Calculated properties

RuNbAs (F-43m, cubic) by PET-OMat-S+D3(BJ) (machine-learned potential) (remark: without LO-TO splitting) → highest zone-center phonon 252 cm⁻¹
ordered HgSe0.75Te0.25 (R3m, rhombohedral), under biaxial strain of -1.2% in the (11-20) plane by Stillinger-Weber (force field) (remark: without LO-TO splitting) → highest zone-center phonon 215 cm⁻¹
Cd4RhLa2Ge2 (I4/mmm, tetragonal) by MACE-MPA-0 (machine-learned potential) (remark: without LO-TO splitting) → highest zone-center phonon 170 cm⁻¹
perovskite RhSmO3 by DFT-r2SCAN (remark: without LO-TO splitting) → highest zone-center phonon 621 cm⁻¹
LaAg2BiS4 (P2/m) by DFT-r2SCAN (remark: has imaginary modes; without LO-TO splitting) → highest zone-center phonon 273 cm⁻¹
FeMnLiF6 (P321, trigonal) by r2SCAN+U (remark: without LO-TO splitting) → highest zone-center phonon 547 cm⁻¹
Li5LaF8 (I-4m2, tetragonal) by DFT-r2SCAN (remark: without LO-TO splitting) → highest zone-center phonon 550 cm⁻¹
CuAgPO4 (P21/c, monoclinic) by DFT-r2SCAN (remark: without LO-TO splitting) → highest zone-center phonon 1084 cm⁻¹
ZrBaSb2O8 (P-3m1, trigonal), same cell size and shape as BaZrP2O8 by DFT-r2SCAN (remark: without LO-TO splitting) → highest zone-center phonon 1100 cm⁻¹
SrIn2P2 (R-3m) by DFT-r2SCAN (remark: without LO-TO splitting) → highest zone-center phonon 279 cm⁻¹
CSe2 (Pa-3), at 3 GPa by rVV10 (remark: without LO-TO splitting) → highest zone-center phonon 1241 cm⁻¹
Ba5Sb2OTe (P4/mmm) by MACE-MPA-0 (machine-learned potential) (remark: without LO-TO splitting) → highest zone-center phonon 187 cm⁻¹